DFT results

## LaBO3(101)/Ba4As2O(001) interface
r2SCAN+rVV10 results
interfacial work of separation: 1.28 J m⁻²
smallest cross-interface atomic separation: 2.63 Å
dipole potential step across the interface: -0.28 eV

## AlF3(01-12)/SrGeO3(10-1) interface
r2SCAN+rVV10 results
interfacial work of separation: 1.18 J m⁻²
smallest cross-interface atomic separation: 1.79 Å
dipole potential step across the interface: 2.31 eV

## P21/m HfSe3(001) on F-43m ZnSe(100)
r2SCAN+rVV10 results
interfacial work of separation: 0.27 J m⁻²
smallest cross-interface atomic separation: 3.04 Å
dipole potential step across the interface: -0.61 eV

## Fm-3m CrN(100) on Fm-3m RbCl(100)
r2SCAN+rVV10 results
interfacial work of separation: 0.39 J m⁻²
smallest cross-interface atomic separation: 2.66 Å
dipole potential step across the interface: 1.01 eV

## YIr2(100)/hexagonal GaN(11-20) interface
r2SCAN+rVV10 results
remark: this method failed a lab check: work of separation
interfacial work of separation: 2.58 J m⁻²

## ScAlN2(010) [wurtzite (10-10)]/CaO(100) interface
r2SCAN+rVV10 results
interfacial work of separation: 1.40 J m⁻²
smallest cross-interface atomic separation: 2.16 Å
dipole potential step across the interface: 0.83 eV

## Bi2Te2Se(0001)/hexagonal BN(0001) interface
r2SCAN+rVV10 results
interfacial work of separation: 0.27 J m⁻²
smallest cross-interface atomic separation: 3.80 Å
dipole potential step across the interface: 0.18 eV

## MgCl2(0001)/Ca2Pt3O8(0001) interface
r2SCAN+rVV10 results
interfacial work of separation: 0.289 J m⁻²
smallest cross-interface atomic separation: 3.17 Å
dipole potential step across the interface: 0.0288 eV

## Fm-3m K2PdCl6(110) on Fd-3m Ag2MoO4(110)
r2SCAN+rVV10 results
interfacial work of separation: 0.76 J m⁻²
smallest cross-interface atomic separation: 2.50 Å
dipole potential step across the interface: 0.33 eV

## InSe(0001) (P-6m2)/SiO2(001) (P41212) interface
r2SCAN+rVV10 results
interfacial work of separation: 0.68 J m⁻²
smallest cross-interface atomic separation: 2.16 Å
dipole potential step across the interface: -2.42 eV

## tetragonal PbTiO3(100)/BAs(110) interface
r2SCAN+rVV10 results
interfacial work of separation: 0.794 J m⁻²
smallest cross-interface atomic separation: 1.40 Å
dipole potential step across the interface: -0.920 eV

## Cu2GeTe3(101)/hexagonal MoTe2(0001) interface
r2SCAN+rVV10 results
remark: this method failed a lab check: work of separation
interfacial work of separation: 0.471 J m⁻²

## Cu6Sn5(100)/TiO2(101) (I41/amd) interface
r2SCAN+rVV10 results
remark: this method failed a lab check: work of separation
interfacial work of separation: 0.68 J m⁻²

## PdCu3(100)/Y2Ti2O7(100) interface
r2SCAN+rVV10 results
remark: this method failed a lab check: work of separation
interfacial work of separation: 0.88 J m⁻²

## GdScO3(001)/CdTe(110) interface
r2SCAN+rVV10 results
interfacial work of separation: 0.626 J m⁻²
smallest cross-interface atomic separation: 2.22 Å
dipole potential step across the interface: -0.743 eV

## Pt2Si(101)/Cu2SnTe3(010) interface
r2SCAN+rVV10 results
interfacial work of separation: 1.01 J m⁻²
smallest cross-interface atomic separation: 2.31 Å
contact potential: 0.54 eV

## Cu(111)/Te2SO7(010) interface
r2SCAN+rVV10 results
remark: this method failed a lab check: work of separation
interfacial work of separation: 0.179 J m⁻²

## Fm-3m TiN(100) on Fm-3m NbN(100)
r2SCAN+rVV10 results
interfacial work of separation: 3.48 J m⁻²
smallest cross-interface atomic separation: 2.12 Å
contact potential: -0.285 eV

## Ni(001)/MoN-ended δ-MoN-structured MoN(11−20)
r2SCAN+rVV10 results
interfacial work of separation: 3.82 J m⁻²
min(W_sep, 2γ_metal): 3.82 J m⁻²
Young's contact angle: 72 deg
vertical distance across the interface: 1.75 Å

## ZnTe(110)/Sr2SnS4(100) interface
r2SCAN+rVV10 results
interfacial work of separation: 0.624 J m⁻²
smallest cross-interface atomic separation: 2.36 Å
dipole potential step across the interface: 1.04 eV

## Cr(110)/In2O3(110) (bixbyite type)
r2SCAN+rVV10 results
remark: this method failed a lab check: a work of adhesion's change between two substrates
interfacial work of separation: 2.97 J m⁻²
min(W_sep, 2γ_metal): 2.97 J m⁻²
Young's contact angle: 93 deg

## La2SiO5(010)/KSmS2(10-14) interface
r2SCAN+rVV10 results
interfacial work of separation: 0.784 J m⁻²
smallest cross-interface atomic separation: 2.22 Å
dipole potential step across the interface: -0.221 eV

## Nb3Se4(10-10)/SiO2(001) (I-42d) interface
r2SCAN+rVV10 results
remark: this method failed a lab check: work of separation
interfacial work of separation: 1.44 J m⁻²

## GaS(0001)/6H SiC(0001)B interface
r2SCAN+rVV10 results
interfacial work of separation: 0.509 J m⁻²
smallest cross-interface atomic separation: 2.36 Å
dipole potential step across the interface: -0.765 eV

## Pm-3n W(110) on F-43m GaAs(110)
r2SCAN+rVV10 results
remark: this method failed a lab check: work of separation
interfacial work of separation: 3.02 J m⁻²

## hexagonal Co(10-10)/Ac(100) interface
r2SCAN+rVV10 results
interfacial work of separation: 2.99 J m⁻²
smallest cross-interface atomic separation: 2.94 Å
contact potential: 2.18 eV

## Mg(0001)/RhSi(100) interface
r2SCAN+rVV10 results
interfacial work of separation: 2.06 J m⁻²
smallest cross-interface atomic separation: 2.53 Å
contact potential: -0.696 eV

## TmAu(100)/monoclinic HfZrO4(001) [ferroelectric hafnia (100)] interface
r2SCAN+rVV10 results
remark: this method failed a lab check: work of separation
interfacial work of separation: 3.15 J m⁻²

## Au(100)/MoN(10-10) interface
r2SCAN+rVV10 results
interfacial work of separation: 2.40 J m⁻²
smallest cross-interface atomic separation: 2.17 Å

## Fm-3m BaO(100) on P31c Si3N4(10-10)
r2SCAN+rVV10 results
interfacial work of separation: 2.38 J m⁻²
smallest cross-interface atomic separation: 1.58 Å
dipole potential step across the interface: -1.35 eV

## Zr3Ge(100)/Cu3Au(110) interface
r2SCAN+rVV10 results
interfacial work of separation: 3.37 J m⁻²
smallest cross-interface atomic separation: 2.53 Å
contact potential: -1.09 eV

## cubic CuI(110)/cubic CdSe(110) interface
r2SCAN+rVV10 results
interfacial work of separation: 0.72 J m⁻²
min. cross-interface atomic distance: 2.36 Å
potential energy step across the interfacial dipole layer: -0.04 eV